Simulation summary

Formula & Symmetry & System & Functional & Remark & Result \\
\hline
O25P6Si5 & R-3 & Si self-interstitial (Si_i) & r2SCAN with HSE06 band edges & - & number of unpaired electrons in the +4 charge state 0.00; number of unpaired electrons in the +2 charge state 0.00; number of unpaired electrons in the 0 charge state 0.00; number of unpaired electrons in the -1 charge state 1; number of unpaired electrons in the -2 charge state 0.00 \\
Lu2ZrO5 & Cmcm & interstitial Lu & r2SCAN with HSE06 band edges & - & number of unpaired electrons in the +3 charge state 0.00; number of unpaired electrons in the +1 charge state 0.00; number of unpaired electrons in the 0 charge state 1; number of unpaired electrons in the -1 charge state 2 \\
Mo3O12Y2 & Pba2 & Zr substituting for Y (ZrY), 4c (0.19, 0.5, 0.47) & r2SCAN with HSE06 band edges & further charges may be stable & number of unpaired electrons in the +1 charge state 0.00; number of unpaired electrons in the 0 charge state 1 \\
β-CdP2 & P43212 & Cd vacancy & r2SCAN with HSE06 band edges & further charges may be stable & number of unpaired electrons in the +1 charge state 1; number of unpaired electrons in the -1 charge state 1; number of unpaired electrons in the -2 charge state 0.00 \\
Nb2O15P4 & P2_1 & O self-interstitial (O_i) & r2SCAN with HSE06 band edges & further charges may be stable & number of unpaired electrons in the +3 charge state 1; number of unpaired electrons in the +1 charge state 1; number of unpaired electrons in the 0 charge state 0.00; number of unpaired electrons in the -2 charge state 0.00 \\
ordered Cd0.5Zn0.5S & P-4m2 & Li substituting for Cd (LiCd) & r2SCAN with HSE06 band edges & - & number of unpaired electrons in the +1 charge state 0.00; number of unpaired electrons in the 0 charge state 1; number of unpaired electrons in the -1 charge state 0.00 \\
C9H6CrO3 & P21/m & O vacancy, site 4f at 0.43 0.06 0.28 & r2SCAN+rVV10 with HSE06 band edges & - & number of unpaired electrons in the 0 charge state 0.00; number of unpaired electrons in the -1 charge state 1 \\
N6Sr5Ti2 & C2/c & S substituting for N (SN), 8f lattice site located at 0.21, 0.1, 0.43 & r2SCAN with HSE06 band edges & further charges may be stable & number of unpaired electrons in the +1 charge state 0.00; number of unpaired electrons in the 0 charge state 1 \\
AsCdPSi & Cc & missing P atom (VP) & r2SCAN with HSE06 band edges & further charges may be stable & number of unpaired electrons in the +3 charge state 0.00; number of unpaired electrons in the +1 charge state 0.00; number of unpaired electrons in the 0 charge state 1; number of unpaired electrons in the -1 charge state 0.00; number of unpaired electrons in the -2 charge state 1 \\
ordered Ga0.25Al0.75N & P-43m & N self-interstitial (N_i) & r2SCAN with HSE06 band edges & further charges may be stable & number of unpaired electrons in the +3 charge state 0.00; number of unpaired electrons in the +2 charge state 1; number of unpaired electrons in the +1 charge state 2; number of unpaired electrons in the 0 charge state 1; number of unpaired electrons in the -1 charge state 0.00 \\
LaSbSrTe & R3m & missing Sb atom (VSb) & r2SCAN+rVV10 with HSE06 band edges & further charges may be stable & number of unpaired electrons in the +3 charge state 0.00; number of unpaired electrons in the +2 charge state 1; number of unpaired electrons in the +1 charge state 0.00 \\
ordered Mg0.75Zn0.25O & P4/mmm & N substituting for O (NO), Wyckoff position 1d (0.5, 0.5, 0.5) & r2SCAN with HSE06 band edges & - & number of unpaired electrons in the +1 charge state 2; number of unpaired electrons in the 0 charge state 1; number of unpaired electrons in the -1 charge state 0.00 \\
La6O12W & R-3 & missing O atom (VO), 18f lattice site located at 0.04, 0.81, 0.4 & r2SCAN with HSE06 band edges & further charges may be stable & number of unpaired electrons in the +2 charge state 0.00; number of unpaired electrons in the +1 charge state 1 \\
alumotantite (AlO4Ta) & - & missing Ta atom (VTa) & r2SCAN with HSE06 band edges & - & number of unpaired electrons in the 0 charge state 1; number of unpaired electrons in the -3 charge state 2; number of unpaired electrons in the -4 charge state 1; number of unpaired electrons in the -5 charge state 0.00 \\
2H-MoS2 & - & missing Mo atom (VMo) & r2SCAN+rVV10 with HSE06 band edges & - & number of unpaired electrons in the 0 charge state 0.00; number of unpaired electrons in the -1 charge state 1; number of unpaired electrons in the -2 charge state 2; number of unpaired electrons in the -3 charge state 1 \\
BaSi2-type BaGe2 & - & Ga substituting for Ge (GaGe), 4c (0.42, 0.25, 0.59) & r2SCAN with HSE06 band edges & - & number of unpaired electrons in the 0 charge state 1; number of unpaired electrons in the -1 charge state 0.00 \\
chalcopyrite GaAs0.5P0.5 & - & missing P atom (VP) & r2SCAN with HSE06 band edges & further charges may be stable & number of unpaired electrons in the +1 charge state 0.00; number of unpaired electrons in the -1 charge state 0.00; number of unpaired electrons in the -2 charge state 1; number of unpaired electrons in the -3 charge state 0.00 \\
Ruddlesden-Popper Ba2O4Zr & - & Ba self-interstitial (Ba_i) & r2SCAN with HSE06 band edges & further charges may be stable & number of unpaired electrons in the +2 charge state 0.00; number of unpaired electrons in the +1 charge state 1 \\
ordered Ge0.25Si0.75O2 & P3_221 & Si self-interstitial (Si_i) & r2SCAN with HSE06 band edges & further charges may be stable & number of unpaired electrons in the +3 charge state 1; number of unpaired electrons in the +2 charge state 0.00; number of unpaired electrons in the +1 charge state 1; number of unpaired electrons in the 0 charge state 0.00 \\
HgCd2O3 & R-3m & N on O's site, site 6c at 0 0 0.07 & r2SCAN with HSE06 band edges & - & number of unpaired electrons in the +1 charge state 2; number of unpaired electrons in the 0 charge state 1 \\
β-La2WO6 & P212121 & N on O's site, site 4a at 0.0 0.29 0.82 & r2SCAN with HSE06 band edges & - & number of unpaired electrons in the +3 charge state 0.00; number of unpaired electrons in the +2 charge state 1; number of unpaired electrons in the +1 charge state 0.00; number of unpaired electrons in the -1 charge state 0.00 \\
Li4O5U & I4/m & Ce substituting for Li (CeLi) & r2SCAN with HSE06 band edges & further charges may be stable & number of unpaired electrons in the +3 charge state 0.00; number of unpaired electrons in the +2 charge state 1 \\
Ga3AlN4 & Cm & N on Al's site & r2SCAN with HSE06 band edges & - & number of unpaired electrons in the +2 charge state 0.00; number of unpaired electrons in the +1 charge state 1; number of unpaired electrons in the 0 charge state 0.00; number of unpaired electrons in the -1 charge state 1; number of unpaired electrons in the -2 charge state 0.00 \\
CCaN2 & R-3m & P substituting for N (PN) & r2SCAN with HSE06 band edges & further charges may be stable & number of unpaired electrons in the +1 charge state 1; number of unpaired electrons in the 0 charge state 0.00 \\